Formula  Symmetry  Theory  Volume-normalized absorption cross section of a small nanosphere in water (400–700 nm) [μm²/μm³]  Volume-normalized absorption cross section of a small nanosphere in water (700–1350 nm) [μm²/μm³]
orthorhombic CaU3P4  Cmmm, orthorhombic  r2SCAN  11  8.0
Zn2InAl2  I4/mmm  r2SCAN  5.6  1.5
Ta4WMo  P4/mmm  r2SCAN  12  5.3
tetragonal Hf8Pd3In  P4/mmm, tetragonal  r2SCAN  13  4.7